DFT results

## Hf3BN2 (space group Cmcm)
DFT-PBEsol results
unit-cell volume: 283.9 Å³
number of atoms in the cell: 24

## hcp Mg (space group P63/mmc)
DFT (LDA) results
unit-cell volume (2 atoms): 43.06 Å³

## SrCaP4 (space group C2)
PET-MAD-S 1.6 (machine-learned potential) results
unit-cell volume: 269.3 Å³
number of formula units Z: 2

## InGaSb2 (space group P3m1)
SevenNet-l3i5 (machine-learned potential) results
unit-cell volume: 132.9 Å³
number of formula units Z: 1

## Gd4IrAu3 (space group Im-3m)
DFT-r2SCAN results
unit-cell volume: 364.6 Å³
number of atoms in the cell: 16

## Cd3ZnTe4 (space group Amm2)
Stillinger-Weber (force field) results
unit-cell volume: 520.0 Å³
number of formula units Z: 2

## Zn(IO3)2 (zinc iodate) (space group P21)
r2SCAN+rVV10 results
unit-cell volume: 256.1 Å³
number of formula units Z: 2

## MgGe2Si6Se2 (space group P-3m1)
r2SCAN+rVV10 results
unit-cell volume: 235.1 Å³
number of formula units Z: 1

## Au2Ga (space group P63/mmc)
PET-OMat-S (machine-learned potential) results
unit-cell volume (Z = 2): 118.9 Å³

## CuTlSe2 (space group I-42d)
PBE+D3(BJ) results
unit-cell volume: 416.3 Å³
number of formula units Z: 4

## Li2MgAl20 (space group I4/mmm)
DFT-r2SCAN results
unit-cell volume (46 atoms): 750.7 Å³
volume per atom: 16.32 Å³

## Na2CdAl2Te5 (space group C2)
HSEsol results
unit-cell volume (20 atoms): 674.6 Å³